Calculations on trigonal Ba3Si6O9N4 (P3, trigonal) with r²SCAN yield a shear modulus of 57 GPa and a Young's modulus of 143 GPa.

With the study of a defect (r2SCAN+rVV10, along one configuration coordinate), we obtain for Ag on In's site in In3AlAs4 (P-43m) a FWHM of the defect emission band at 300 K of 0.16 eV.

Calculations on trigonal Ta3SeBr7 (P3m1, trigonal) with r2SCAN+rVV10 yield an electron occupation of the 5d subshell per tantalum atom of 3.9, a centre of gravity of the occupied Ta 5d states with respect to the top of the valence band of -2.68 eV, an electron occupation of the 4p subshell per selenium atom of 4.3, a centre of gravity of the occupied Se 4p states with respect to the top of the valence band of -3.07 eV, an electron occupation of the 4p subshell per bromine atom of 5.2 and a centre of gravity of the occupied Br 4p states with respect to the top of the valence band of -3.96 eV.

Calculations on monoclinic Ba2Ni(OH)6 (P21/c, monoclinic) with HSE06, on the structure from r2SCAN+U yield a high-frequency dielectric constant of 2.99.